According to r²SCAN, TiMo2AlC2 MAX phase has a u_rms of C along c at 298 K of 0.060 Å and a root-mean-square displacement of carbon perpendicular to the c axis at 298 K of 0.057 Å.
At the r2SCAN+rVV10 level, potassium nickel vanadium sulfide (K2NiVS4) (Fddd, #70) shows an RMS atomic displacement (V, a axis, 298 K) of 0.085 Å, a V rms displacement from equilibrium along b, ⟨u_b²⟩^(1/2), at 298 K of 0.111 Å, a u_rms of V along c at 298 K of 0.118 Å, an RMS atomic displacement (S, a axis, 298 K) of 0.112 Å, a S rms displacement from equilibrium along b, ⟨u_b²⟩^(1/2), at 298 K of 0.141 Å and a u_rms of S along c at 298 K of 0.139 Å.
According to r²SCAN, barium bismuth molybdenum oxide (BaBi2Mo4O16) (C2/c, #15) has an RMS atomic displacement (Mo, a axis, 298 K) of 0.090 Å, a Mo rms displacement from equilibrium along b, ⟨u_b²⟩^(1/2), at 298 K of 0.094 Å, a u_rms of Mo along c at 298 K of 0.099 Å, an RMS atomic displacement (O, a axis, 298 K) of 0.118 Å, an O rms displacement from equilibrium along b, ⟨u_b²⟩^(1/2), at 298 K of 0.117 Å and a u_rms of O along c at 298 K of 0.121 Å.
According to r²SCAN, melilite-type Ba2ZnGe2O7 has a u_rms of Ba along c at 298 K of 0.091 Å, a root-mean-square displacement of barium perpendicular to the c axis at 298 K of 0.094 Å, a u_rms of Zn along c at 298 K of 0.098 Å, a root-mean-square displacement of zinc perpendicular to the c axis at 298 K of 0.081 Å, a u_rms of Ge along c at 298 K of 0.074 Å and a root-mean-square displacement of germanium perpendicular to the c axis at 298 K of 0.078 Å.
At the r2SCAN+rVV10 level, C6H15BrN3NaO3 (P31c, #159) shows a u_rms of N along c at 298 K of 0.163 Å, a root-mean-square displacement of nitrogen perpendicular to the c axis at 298 K of 0.133 Å, a u_rms of H along c at 298 K of 0.201 Å, a root-mean-square displacement of hydrogen perpendicular to the c axis at 298 K of 0.193 Å, a u_rms of Br along c at 298 K of 0.159 Å and a root-mean-square displacement of bromine perpendicular to the c axis at 298 K of 0.132 Å.
At the r²SCAN level, ordered Mg2.5Zn0.5N2 (Pmmn, #59) shows an RMS atomic displacement (Mg, a axis, 298 K) of 0.081 Å, a Mg rms displacement from equilibrium along b, ⟨u_b²⟩^(1/2), at 298 K of 0.082 Å, a u_rms of Mg along c at 298 K of 0.071 Å, an RMS atomic displacement (Zn, a axis, 298 K) of 0.073 Å, a Zn rms displacement from equilibrium along b, ⟨u_b²⟩^(1/2), at 298 K of 0.073 Å and a u_rms of Zn along c at 298 K of 0.087 Å.
At the r2SCAN+U level, KNiAsO4 (R-3, #148) shows a u_rms of K along c at 298 K of 0.100 Å, a root-mean-square displacement of potassium perpendicular to the c axis at 298 K of 0.129 Å, a u_rms of Ni along c at 298 K of 0.084 Å, a root-mean-square displacement of nickel perpendicular to the c axis at 298 K of 0.071 Å, a u_rms of As along c at 298 K of 0.070 Å and a root-mean-square displacement of arsenic perpendicular to the c axis at 298 K of 0.071 Å.
At the r²SCAN level, Ba3Rh2MoO9 (P63/mmc) shows a u_rms of Ba along c at 298 K of 0.092 Å, a root-mean-square displacement of barium perpendicular to the c axis at 298 K of 0.080 Å, a u_rms of Rh along c at 298 K of 0.054 Å, a root-mean-square displacement of rhodium perpendicular to the c axis at 298 K of 0.056 Å, a u_rms of Mo along c at 298 K of 0.055 Å and a root-mean-square displacement of molybdenum perpendicular to the c axis at 298 K of 0.057 Å.
At the r²SCAN level, bismuth scandium indium oxide (BiScIn2O6) (R3, #146) shows a u_rms of Bi along c at 298 K of 0.081 Å, a root-mean-square displacement of bismuth perpendicular to the c axis at 298 K of 0.077 Å, a u_rms of Sc along c at 298 K of 0.078 Å, a root-mean-square displacement of scandium perpendicular to the c axis at 298 K of 0.070 Å, a u_rms of In along c at 298 K of 0.076 Å and a root-mean-square displacement of indium perpendicular to the c axis at 298 K of 0.068 Å.
At the r²SCAN level, barylite-1O (BaBe2Si2O7) shows an RMS atomic displacement (Si, a axis, 298 K) of 0.060 Å, a Si rms displacement from equilibrium along b, ⟨u_b²⟩^(1/2), at 298 K of 0.061 Å, a u_rms of Si along c at 298 K of 0.062 Å, an RMS atomic displacement (O, a axis, 298 K) of 0.077 Å, an O rms displacement from equilibrium along b, ⟨u_b²⟩^(1/2), at 298 K of 0.081 Å and a u_rms of O along c at 298 K of 0.079 Å.
At the r²SCAN level, barium hafnium oxide (Ba2Hf3O8) (C2/m, #12) shows an RMS atomic displacement (Ba, a axis, 298 K) of 0.080 Å, a Ba rms displacement from equilibrium along b, ⟨u_b²⟩^(1/2), at 298 K of 0.087 Å, a u_rms of Ba along c at 298 K of 0.091 Å, an RMS atomic displacement (Hf, a axis, 298 K) of 0.077 Å, a Hf rms displacement from equilibrium along b, ⟨u_b²⟩^(1/2), at 298 K of 0.069 Å and a u_rms of Hf along c at 298 K of 0.065 Å.
According to r²SCAN, apatite-type Sr5V3O12Br has a u_rms of Sr along c at 298 K of 0.084 Å, a root-mean-square displacement of strontium perpendicular to the c axis at 298 K of 0.108 Å, a u_rms of V along c at 298 K of 0.082 Å, a root-mean-square displacement of vanadium perpendicular to the c axis at 298 K of 0.086 Å, a u_rms of O along c at 298 K of 0.112 Å and a root-mean-square displacement of oxygen perpendicular to the c axis at 298 K of 0.129 Å.
At the r2SCAN+U level, Cs2MnP2O7 (Pnma, #62) shows an RMS atomic displacement (P, a axis, 298 K) of 0.118 Å, a P rms displacement from equilibrium along b, ⟨u_b²⟩^(1/2), at 298 K of 0.097 Å, a u_rms of P along c at 298 K of 0.122 Å, an RMS atomic displacement (O, a axis, 298 K) of 0.142 Å, an O rms displacement from equilibrium along b, ⟨u_b²⟩^(1/2), at 298 K of 0.152 Å and a u_rms of O along c at 298 K of 0.167 Å.
According to r2SCAN+rVV10, Cd4TeS3 (R3m) has a u_rms of Cd along c at 298 K of 0.145 Å, a root-mean-square displacement of cadmium perpendicular to the c axis at 298 K of 0.151 Å, a u_rms of Te along c at 298 K of 0.136 Å, a root-mean-square displacement of tellurium perpendicular to the c axis at 298 K of 0.155 Å, a u_rms of S along c at 298 K of 0.128 Å and a root-mean-square displacement of sulfur perpendicular to the c axis at 298 K of 0.126 Å.
At the r2SCAN+rVV10 level, potassium copper sulfide (KCuS) (Pnma, #62) shows an RMS atomic displacement (K, a axis, 298 K) of 0.193 Å, a K rms displacement from equilibrium along b, ⟨u_b²⟩^(1/2), at 298 K of 0.179 Å, a u_rms of K along c at 298 K of 0.201 Å, an RMS atomic displacement (Cu, a axis, 298 K) of 0.190 Å, a Cu rms displacement from equilibrium along b, ⟨u_b²⟩^(1/2), at 298 K of 0.152 Å and a u_rms of Cu along c at 298 K of 0.179 Å.
At the r²SCAN level, palladium boride (Pd3B) (Pnma, #62) shows an RMS atomic displacement (Pd, a axis, 298 K) of 0.073 Å, a Pd rms displacement from equilibrium along b, ⟨u_b²⟩^(1/2), at 298 K of 0.076 Å, a u_rms of Pd along c at 298 K of 0.078 Å, an RMS atomic displacement (B, a axis, 298 K) of 0.079 Å, a B rms displacement from equilibrium along b, ⟨u_b²⟩^(1/2), at 298 K of 0.109 Å and a u_rms of B along c at 298 K of 0.093 Å.
At the r²SCAN level, copper indium gallium oxide (Cu2InGaO4) (P-3m1, #164) shows a u_rms of O along c at 298 K of 0.069 Å and a root-mean-square displacement of oxygen perpendicular to the c axis at 298 K of 0.082 Å.
According to r²SCAN, TbMoO4F (P21/c, #14) has an RMS atomic displacement (O, a axis, 298 K) of 0.108 Å, an O rms displacement from equilibrium along b, ⟨u_b²⟩^(1/2), at 298 K of 0.104 Å, a u_rms of O along c at 298 K of 0.104 Å, an RMS atomic displacement (F, a axis, 298 K) of 0.112 Å, a F rms displacement from equilibrium along b, ⟨u_b²⟩^(1/2), at 298 K of 0.099 Å and a u_rms of F along c at 298 K of 0.096 Å.
At the r²SCAN level, beta-Cu3V2O8 shows an RMS atomic displacement (Cu, a axis, 298 K) of 0.076 Å, a Cu rms displacement from equilibrium along b, ⟨u_b²⟩^(1/2), at 298 K of 0.071 Å, a u_rms of Cu along c at 298 K of 0.097 Å, an RMS atomic displacement (V, a axis, 298 K) of 0.067 Å, a V rms displacement from equilibrium along b, ⟨u_b²⟩^(1/2), at 298 K of 0.065 Å and a u_rms of V along c at 298 K of 0.082 Å.
According to r²SCAN, ordered Sc4.5In1.5N (P-3m1, #164) has a u_rms of Sc along c at 298 K of 0.081 Å, a root-mean-square displacement of scandium perpendicular to the c axis at 298 K of 0.082 Å, a u_rms of In along c at 298 K of 0.079 Å, a root-mean-square displacement of indium perpendicular to the c axis at 298 K of 0.079 Å, a u_rms of N along c at 298 K of 0.075 Å and a root-mean-square displacement of nitrogen perpendicular to the c axis at 298 K of 0.075 Å.
At the r²SCAN level, ScIn(BO3)2 (R-3, #148) shows a u_rms of Sc along c at 298 K of 0.065 Å, a root-mean-square displacement of scandium perpendicular to the c axis at 298 K of 0.065 Å, a u_rms of In along c at 298 K of 0.064 Å, a root-mean-square displacement of indium perpendicular to the c axis at 298 K of 0.062 Å, a u_rms of B along c at 298 K of 0.075 Å and a root-mean-square displacement of boron perpendicular to the c axis at 298 K of 0.064 Å.
According to r2SCAN+U, Ag3CrF6 (R-3c) has a u_rms of Ag along c at 298 K of 0.174 Å, a root-mean-square displacement of silver perpendicular to the c axis at 298 K of 0.182 Å, a u_rms of Cr along c at 298 K of 0.149 Å, a root-mean-square displacement of chromium perpendicular to the c axis at 298 K of 0.144 Å, a u_rms of F along c at 298 K of 0.187 Å and a root-mean-square displacement of fluorine perpendicular to the c axis at 298 K of 0.199 Å.
According to r2SCAN+U, aluminum vanadium oxide (Al4VO7) (Cmcm, #63) has an RMS atomic displacement (O, a axis, 298 K) of 0.082 Å, an O rms displacement from equilibrium along b, ⟨u_b²⟩^(1/2), at 298 K of 0.087 Å and a u_rms of O along c at 298 K of 0.078 Å.
At the r2SCAN+rVV10 level, strontium indium selenide (SrIn2Se4) (Cccm, #66) shows an RMS atomic displacement (Se, a axis, 298 K) of 0.113 Å, a Se rms displacement from equilibrium along b, ⟨u_b²⟩^(1/2), at 298 K of 0.121 Å and a u_rms of Se along c at 298 K of 0.113 Å.
According to r²SCAN, barium indium iridium oxide (Ba4InIrO8) (Cmmm, #65) has an RMS atomic displacement (Ba, a axis, 298 K) of 0.088 Å, a Ba rms displacement from equilibrium along b, ⟨u_b²⟩^(1/2), at 298 K of 0.074 Å, a u_rms of Ba along c at 298 K of 0.089 Å, an RMS atomic displacement (In, a axis, 298 K) of 0.063 Å, an In rms displacement from equilibrium along b, ⟨u_b²⟩^(1/2), at 298 K of 0.067 Å and a u_rms of In along c at 298 K of 0.063 Å.
At the r2SCAN+U level, Ni2Co(PO4)2 (P21, #4) shows an RMS atomic displacement (P, a axis, 298 K) of 0.067 Å, a P rms displacement from equilibrium along b, ⟨u_b²⟩^(1/2), at 298 K of 0.060 Å, a u_rms of P along c at 298 K of 0.064 Å, an RMS atomic displacement (O, a axis, 298 K) of 0.084 Å, an O rms displacement from equilibrium along b, ⟨u_b²⟩^(1/2), at 298 K of 0.076 Å and a u_rms of O along c at 298 K of 0.082 Å.
At the r²SCAN level, scandium arsenide (Sc3As2) (Pnma, #62) shows an RMS atomic displacement (Sc, a axis, 298 K) of 0.079 Å, a Sc rms displacement from equilibrium along b, ⟨u_b²⟩^(1/2), at 298 K of 0.082 Å, a u_rms of Sc along c at 298 K of 0.078 Å, an RMS atomic displacement (As, a axis, 298 K) of 0.082 Å, an As rms displacement from equilibrium along b, ⟨u_b²⟩^(1/2), at 298 K of 0.071 Å and a u_rms of As along c at 298 K of 0.077 Å.
According to r2SCAN+rVV10, copper gold fluoride (CuAuF5) (C2/c, #15) has an RMS atomic displacement (Cu, a axis, 298 K) of 0.144 Å, a Cu rms displacement from equilibrium along b, ⟨u_b²⟩^(1/2), at 298 K of 0.123 Å, a u_rms of Cu along c at 298 K of 0.096 Å, an RMS atomic displacement (Au, a axis, 298 K) of 0.134 Å, an Au rms displacement from equilibrium along b, ⟨u_b²⟩^(1/2), at 298 K of 0.121 Å and a u_rms of Au along c at 298 K of 0.099 Å.
According to r²SCAN, copper indium tin sulfide (CuIn4SnS8) (R3m, #160) has a u_rms of Cu along c at 298 K of 0.151 Å, a root-mean-square displacement of copper perpendicular to the c axis at 298 K of 0.128 Å, a u_rms of In along c at 298 K of 0.114 Å, a root-mean-square displacement of indium perpendicular to the c axis at 298 K of 0.103 Å, a u_rms of Sn along c at 298 K of 0.090 Å and a root-mean-square displacement of tin perpendicular to the c axis at 298 K of 0.114 Å.
According to r²SCAN, InTaO4 (C2/m) has an RMS atomic displacement (O, a axis, 298 K) of 0.104 Å, an O rms displacement from equilibrium along b, ⟨u_b²⟩^(1/2), at 298 K of 0.094 Å and a u_rms of O along c at 298 K of 0.090 Å.
According to r²SCAN, SmVO4 (I41/amd) has a u_rms of Sm along c at 298 K of 0.062 Å, a root-mean-square displacement of samarium perpendicular to the c axis at 298 K of 0.073 Å, a u_rms of V along c at 298 K of 0.059 Å, a root-mean-square displacement of vanadium perpendicular to the c axis at 298 K of 0.073 Å, a u_rms of O along c at 298 K of 0.085 Å and a root-mean-square displacement of oxygen perpendicular to the c axis at 298 K of 0.103 Å.
According to r²SCAN, lithium aluminum boride (LiAlB14) (Imma, #74) has an RMS atomic displacement (Li, a axis, 298 K) of 0.307 Å, a Li rms displacement from equilibrium along b, ⟨u_b²⟩^(1/2), at 298 K of 0.187 Å, a u_rms of Li along c at 298 K of 0.133 Å, an RMS atomic displacement (Al, a axis, 298 K) of 0.071 Å, an Al rms displacement from equilibrium along b, ⟨u_b²⟩^(1/2), at 298 K of 0.063 Å and a u_rms of Al along c at 298 K of 0.105 Å.